Computed values

Formula	Symmetry	Case	Theory	Remark	Result
wurtzite-derived BeSiN2	-	Si_{Be}	r2SCAN with HSE06 band edges	further charges may be stable	zero-phonon line for hole capture in charge state 0 4.68 eV; lattice reorganization energy λ (h⁺ capture, initial q = 0) 1.71 eV; mean phonon energy of the q → q + 1 hole-capture transition with q = 0 90 meV; lower-bound estimate of the Huang–Rhys parameter S for hole trapping in charge state 0 19.0; classical barrier ΔEb for non-radiative hole capture in the 0 charge state 1.30 eV; peak emission energy Eem for hole capture at charge 0 (if radiative) 2.98 eV
CaHfRu6B4	Pmmm	-	r2SCAN	-	magnitude of the Hf quadrupole coupling constant 1009 MHz; Hf NQR frequency ν_NQR (highest line) 210 MHz
ZnO	F-43m	+2.4% uniaxial strain along [001], other dimensions held	PBEsol	-	lowest ω_opt(Γ) (< 0 if imaginary) 361.2 cm^-1
C10H8Cl2I2N2Pt	C2/c	-	r2SCAN+rVV10	-	average N Bader charge -1.26 e; average H Bader charge 0.11 e; average Pt Bader charge 0.72 e; average C Bader charge 0.16 e; average I Bader charge 0.19 e; average Cl Bader charge -0.53 e
CaLaZn2Si2	P-3m1	-	r2SCAN	-	ρ × λ (worst axis) 82.1 ×10⁻¹⁶ Ω m²
Mg(SH)Cl	P63mc	-	HSE06	-	computed VBM–CBM gap 4.82 eV
AlZnBa6	I4/mmm	-	r2SCAN	-	slope of ln(magnetic moment) vs. ln(volume) 1.83; bulk modulus under hydrostatic loading 12.0 GPa
Cu2Ag2TiZr3	I4mm	-	PET-OMat-S (machine-learned potential)	-	formation energy per atom -0.10 eV atom⁻¹
CaLa2Te4	I-42d	electrons	HSE06+SOC	-	(S²σ/τ)_max at room temperature subject to abs(S) ≥ 100 μV/K 14 ×10¹⁰ W/(m K² s)
TaHoCa2O6	P2_1/c	at 300 K	r2SCAN	-	lattice thermal conductivity (kL) 3.1 W/(m K); isotopically pure lattice thermal conductivity 3.1 W/(m K); polycrystalline lattice thermal conductivity (100 nm grain size) 2.4 W/(m K); lattice heat diffusivity 1.2 mm²/s; isochoric heat capacity Cv 2.56 MJ/(m³ K); heat-capacity-weighted anharmonic linewidth (% of frequency) 3.2
Ta2TiSb	Ama2	-	r2SCAN	-	atomic volume 18.1 A^3/atom
BaSr3Cu4	P3m1	(0001) surface, ending in Sr over 2 Cu, Sr and Ba	r2SCAN+rVV10	-	E_vac − EF 2.81 eV
Ga8Pt2Co3	Cmmm	-	r2SCAN	-	44 component of the elastic stiffness tensor in Voigt notation 56.8 GPa; 55 component of the elastic stiffness tensor in Voigt notation 49.6 GPa; 66 component of the elastic stiffness tensor in Voigt notation 56.3 GPa
BaBF5	Pmn2_1	-	HSE06	-	computed VBM–CBM gap 10.18 eV
BaCa2P2	P-3m1	-	r2SCAN+rVV10	-	bulk/shear modulus ratio 1.75; vl 5.02 km s⁻¹; shear sound velocity 2.86 km s⁻¹; Debye velocity 3.18 km s⁻¹; ΘD 303 K; minimum lattice thermal conductivity 0.61 W/(m K)
Ti8ON7	Fm-3m	-	phonons alone in r2SCAN, at 300 K	-	electron MFP at room temperature (r²SCAN, incl. SOC correction if any) 4.0 nm; phonon contribution to the electrical resistivity at room temperature at the r2SCAN level, with any spin-orbit coupling (SOC) correction included 31.88 micro-ohm cm